Computed values

Mg₃IrPd₂ in P4/mmm, no. 123 | r2SCAN | bulk modulus: 120 GPa
Hf₄GeP in P4/mcc, no. 124 | r2SCAN | bulk modulus: 148 GPa